Simulation summary

When tetragonal BeCu2GeSe4 in No. 121 is calculated with DFT-r2SCAN, the square root of the per-axis mean-square displacement (MSD) of Cu at 298 K is 0.119 Å, the square root of the per-axis mean-square displacement (MSD) of Be at 298 K is 0.105 Å, the square root of the per-axis mean-square displacement (MSD) of Ge at 298 K is 0.087 Å and the square root of the per-axis mean-square displacement (MSD) of Se at 298 K is 0.091 Å.
We ran DFT-r2SCAN on SrRhGeSi2 in I4mm and found that its C11 is 139 GPa, its C12 is 75.6 GPa, its C13 is 73.6 GPa, its C33 is 168 GPa, its C44 is 49.3 GPa and its C66 is 49.0 GPa.
When monoclinic ScBiCa2O6 in No. 14 is calculated with DFT-r2SCAN, the mass per unit volume is 5.56 g/cc, the energy above the convex hull of competing phases is -25 meV per atom and the cohesive energy per atom is 5.44 eV/atom.
We ran r2SCAN+rVV10 on rhombohedral Ag6CsCl12 in No. 148 and found that its bulk elastic modulus is 25 GPa.
When cubic ZrPbO3 is calculated with DFT-HSE06, the calculated band gap E_g is 3.48 eV.
We ran DFT-r2SCAN on half-Heusler NiZrGe (biaxial ε_∥ = -1.5%, (001) plane) and found that its lowest Γ-point phonon frequency excluding acoustic modes (imaginary reported as negative) is 210.2 cm^-1, its lattice thermal conductivity (κ_xx + κ_yy + κ_zz)/3 at 300 K is 20.93 W/(m K), its lattice thermal conductivity perpendicular to the c axis at 300 K is 21.30 W/(m K), its κ_L,c(300 K) is 20.21 W/(m K) and its average κ_L at 300 K (isotopically pure) is 24.56 W/(m K).
When cubic MoNa2O4 is calculated with DFT-HSE06, the calculated minimum direct band gap is 6.00 eV and the calculated energy gap including spin-orbit interaction is 5.97 eV. In the lab, MoNa2O4 (Fd-3m) shows an optical gap of 4.57 eV (absorption edge from [F(R)hv]^2 plot, UV-Vis diffuse reflectance).
We ran r2SCAN+rVV10 and r2SCAN on orthorhombic ZnCaSrSb2 in No. 36 and found that its frequency of the strongest IR mode is 163 cm^-1, its integrated IR intensity (strongest peak) is 278 km/mol, its total infrared intensity is 1119 km/mol and its maximum polar LO phonon wavenumber is 243 cm^-1.